Fe$_6$GeSi [P4/mmm]
functional: r²SCAN+DMFT at 600 K with a fixed double counting
resistivity's change with a tenth of the assumed scattering rate: 7 %
paramagnet's power factor at 600 K by DMFT: 1.9 μW/(cm K²)
paramagnet's electronic thermal conductivity at 600 K by DMFT: 9.5 W/(m K)

Cr$_2$Rh$_4$Ga$_7$ [R$\bar{3}$m], double counting: fixed, bands: r2scan, kelvin: 600
functional: r²SCAN+DMFT at 600 K with a fixed double counting
resistivity's change with a tenth of the assumed scattering rate: 12 %
paramagnet's power factor at 600 K by DMFT: 2.9 μW/(cm K²)
paramagnet's electronic thermal conductivity at 600 K by DMFT: 10.7 W/(m K)